First-principles data

When Sr2Au4ZnSi3 (P-4m2) is calculated with GGA-PBEsol, the average DOS within approximately ±0.4 eV of the Fermi level is 0.390 states/eV per atom.
When La2Cu2Sn (Cmmm) is calculated with r²SCAN, the interband contribution to ε_2 at 3 eV is 11 and the interband contribution to ε_2 at 5 eV is 6.9.
We ran HSE06 with spin–orbit coupling on rhombohedral BiAsTeSe2 (R3m, #160) and found that its relaxation-time-normalized electrical conductivity of the undoped crystal parallel to the a axis at 300 K is 0.0072 ×10¹⁸ per Ω m s, its relaxation-time-normalized electrical conductivity of the undoped crystal parallel to the a axis at 600 K is 0.28 ×10¹⁸ per Ω m s, its relaxation-time-normalized electrical conductivity of the undoped crystal parallel to the a axis at 900 K is 1.4 ×10¹⁸ per Ω m s, its ratio of c-axis electrical conductivity to relaxation time at 300 K without doping is 0.0027 ×10¹⁸ per Ω m s, its ratio of c-axis electrical conductivity to relaxation time at 600 K without doping is 0.086 ×10¹⁸ per Ω m s and its ratio of c-axis electrical conductivity to relaxation time at 900 K without doping is 0.40 ×10¹⁸ per Ω m s.
We ran r2SCAN+rVV10 on triclinic GdYBi22As8Te24 (P1, #1) and found that its D_calc is 7.60 g/cm3, its formation energy with respect to competing phases is 89 meV/atom and its atomisation energy per atom is 2.91 eV per atom.
We ran HSE06 with spin–orbit coupling on the Zn0.25Mg0.75Se0.75Te0.25/CdS0.625Se0.3125Te0.0625 heterojunction (substrate: GaSb(001)) and found that its conduction band offset ΔE_c (positive if lower in Zn0.25Mg0.75Se0.75Te0.25) is -1.028 eV, its valence band offset ΔE_v (positive if lower in CdS0.625Se0.3125Te0.0625) is 0.018 eV, its computed band gap E_g of Zn0.25Mg0.75Se0.75Te0.25 is 2.520 eV and its computed band gap E_g of CdS0.625Se0.3125Te0.0625 is 1.509 eV.
When Fe4NiIr (P21/m) is calculated with r²SCAN, the plasma energy is 3.80 eV, the rms band velocity at the Fermi level is 3.20 ×10⁵ m/s, the electrical resistivity times electron MFP is 14.3 ×10⁻¹⁶ Ω m², the lowest Drude plasma frequency is 3.46 eV, the highest plasma frequency ω_p in any direction is 4.18 eV and the resistivity–mean free path product along the best axis is 11.9 ×10⁻¹⁶ Ω m².
We ran r²SCAN on triclinic In3Ga4Sn2 (P-1, #2) and found that its per-atom electron population of the occupied In(5s) states is 1.3, its occupied In 5s band centre relative to E_F is -4.66 eV, its per-atom electron population of the occupied In(5p) states is 1.7, its occupied In 5p band centre relative to E_F is -3.59 eV, its per-atom electron population of the occupied Ga(4s) states is 1.2 and its occupied Ga 4s band centre relative to E_F is -5.93 eV.
When monoclinic C4H3N3 (Pc, #7) is calculated with r2SCAN+rVV10 shifted to the HSE06 gap, the b-axis refractive index at 589 nm is 1.59, the principal refractive index at 589 nm (36° from a) is 1.74 and the refractive index (589 nm, 43° from c) is 2.07.
When tetragonal CrPd9Bi2 (P4/mmm, #123) is calculated with r2SCAN with spin–orbit coupling, the orbital moment per Bi atom (M ∥ a) is -0.002 Bohr magnetons.
We ran r²SCAN on rhombohedral BaSb2B2O7 (R32, #155) (remark: without LO-TO splitting) and found that its highest phonon wavenumber at q = 0 (without LO–TO splitting) is 1008 cm^-1.
When HfSn on AlAs(001) is calculated with r²SCAN, the specific interfacial energy is 0.59 J/m².
We ran r²SCAN on Hg3(PO4)Cl (P213) and found that its D_calc is 8.36 g/cm3.
When a (31-1) slab of monoclinic Ho2V2C3 (C2/m, #12) is calculated with r²SCAN, the WF is 3.33 eV.
When the rhombohedral RbLuO2(10-14)/rhombohedral yttrium oxyfluoride (0001) interface, coincidence cell 2 is calculated with r2SCAN+rVV10, the work of separation W_sep is 0.583 J/m², the shortest distance across the interface is 2.30 Å and the interfacial dipole shift is -1.80 eV.
We ran r²SCAN on γ-SrRh2As2 and found that its electron-phonon coupling parameter λ_ep is 0.70, its relative contribution of the three lowest phonon branches to λ is 52 %, its superconducting transition temperature is 2.8 K, its anisotropic T_c is 3.2 K, its critical temperature T_c estimated with McMillan's equation is 3.1 K and its Allen–Dynes T_c is 3.3 K.
We ran r²SCAN on TiCuGa (P63/mmc) and found that its DOS at E_F is 0.61 per eV per atom.